{"formula": "LiPd2BiO4", "sg": "P4/nmm", "xc": "SevenNet-0 (machine-learned potential)", "conventional cell volume (Z = 2) [Å³]": 216.6}
{"formula": "Sc4Se5S", "sg": "C2/m", "xc": "r²SCAN", "unit cell volume [Å³]": 476.0, "number of formula units Z": 2}
{"formula": "MoCo2Cu", "sg": "I4/mmm", "xc": "r2SCAN+rVV10", "volume of the unit cell [Å³]": 92.16, "number of formula units Z": 2}
{"formula": "PbSi5Ge6", "sg": "P3m1", "xc": "PET-MAD-S 1.6 (machine-learned potential)", "unit-cell volume (12 atoms) [Å³]": 275.0, "volume per atom [Å³]": 22.92}
{"formula": "MgBe5S4Te2", "sg": "P3m1", "xc": "HSE", "conventional cell volume (Z = 1) [Å³]": 219.4, "volume per atom [Å³]": 18.29}
{"formula": "Na2Ca3AuSb3", "sg": "Amm2", "xc": "HSE", "volume of the conventional unit cell (18 atoms) [Å³]": 509.9, "volume per atom [Å³]": 28.33}
{"formula": "Nb10Si7", "sg": "P-31m", "xc": "r²SCAN", "volume of the unit cell (17 atoms) [Å³]": 271.7}
{"formula": "Bi3Cd2Ca2K4Sb", "sg": "Fmm2", "xc": "HSE", "unit cell volume (Z = 4) [Å³]": 1746, "volume per atom [Å³]": 36.38}
{"formula": "chalcopyrite zinc tin diarsenide", "xc": "PET-MAD-S 1.6 (machine-learned potential)", "volume of the unit cell (Z = 4) [Å³]": 405.0, "volume per atom [Å³]": 25.31}
{"formula": "Be3ZnSe4", "sg": "P-43m", "xc": "r²SCAN", "volume of the unit cell [Å³]": 148.3, "number of formula units Z": 1, "volume per atom [Å³]": 18.54}
{"formula": "Zn2SSe", "sg": "R3m", "xc": "SevenNet-l3i5+D3(BJ) (machine-learned potential)", "unit-cell volume (hexagonal axes) [Å³]": 253.2, "number of formula units Z": 3}
{"formula": "SnTa8", "sg": "P-3m1", "xc": "r²SCAN", "volume of the conventional unit cell [Å³]": 164.9, "number of atoms in the cell": 9}
{"formula": "Co3CdO4", "sg": "P3m1", "xc": "PET-OMat-S (machine-learned potential)", "unit cell volume (Z = 1) [Å³]": 107.4}
{"formula": "NbTi2O6", "sg": "P-31m", "xc": "r²SCAN", "cell volume [Å³]": 95.76, "number of formula units Z": 1}
{"formula": "Cu2SrSiS4", "sg": "I-42m", "xc": "r²SCAN", "unit cell volume [Å³]": 315.6, "number of formula units Z": 2}
{"formula": "ZrGaAl2", "sg": "I4/mmm", "xc": "GGA-PBEsol", "cell volume [Å³]": 137.7, "number of atoms in the cell": 8}
{"formula": "CoI2 (cobalt diiodide)", "sg": "C2", "xc": "r2SCAN+U", "unit cell volume (Z = 12) [Å³]": 2451, "volume per atom [Å³]": 68.08}
{"formula": "Ni4Mg2AsP3", "sg": "Amm2", "xc": "r²SCAN", "unit cell volume (20 atoms) [Å³]": 273.8}
{"formula": "ZnTi3", "sg": "I4/mmm", "xc": "PET-OMAD-S (machine-learned potential)", "unit cell volume (8 atoms) [Å³]": 124.7, "volume per atom [Å³]": 15.59}
{"formula": "B2 HgMn", "xc": "r²SCAN", "unit-cell volume [Å³]": 36.50, "number of atoms in the cell": 2}
{"formula": "GaNb3C", "sg": "Cmcm", "xc": "r²SCAN", "volume of the unit cell (20 atoms) [Å³]": 297.4}
{"formula": "MoCa2O5", "sg": "C2", "xc": "r²SCAN", "cell volume (Z = 2) [Å³]": 240.5, "volume per atom [Å³]": 15.03}
{"formula": "bertrandite (Be4Si2O9H2)", "xc": "r2SCAN+D3", "cell volume V [Å³]": 593.6, "number of atoms in the cell": 68}
{"formula": "ordered Ge0.8Sn0.1Si0.1", "sg": "Cm", "xc": "GGA-PBEsol", "unit cell volume [Å³]": 471.4, "number of atoms in the cell": 20, "volume per atom [Å³]": 23.57}
{"formula": "Tl3NaCl4", "sg": "R3m", "xc": "r2SCAN+rVV10", "unit cell volume (hexagonal axes, 24 atoms) [Å³]": 709.0}
{"formula": "AuPdTi", "sg": "I4mm", "xc": "GGA-PBEsol", "unit cell volume (6 atoms) [Å³]": 93.78}
{"formula": "MoZnSr2O6", "sg": "Fm-3m", "xc": "MACE-MPA-0 (machine-learned potential)", "unit-cell volume [Å³]": 518.4, "number of formula units Z": 4}
{"formula": "In8PbO8", "sg": "Fm-3m", "xc": "r²SCAN", "unit cell volume [Å³]": 1225, "number of atoms in the cell": 68}
{"formula": "Sc6IrAs2", "sg": "P-62m", "xc": "r²SCAN", "unit-cell volume (9 atoms) [Å³]": 181.9, "volume per atom [Å³]": 20.21}
{"formula": "NiHf3O", "sg": "Cmcm", "xc": "r²SCAN", "volume of the unit cell (Z = 4) [Å³]": 308.4}
{"formula": "W2Hf3C5", "sg": "I-4m2", "xc": "GGA-PBEsol", "volume of the unit cell [Å³]": 285.1, "number of atoms in the cell": 20, "volume per atom [Å³]": 14.25}
{"formula": "Al3In2AsSb4", "sg": "R3m", "xc": "GGA-PBEsol", "volume of the conventional unit cell (hexagonal axes) [Å³]": 898.4, "number of atoms in the cell": 30, "volume per atom [Å³]": 29.95}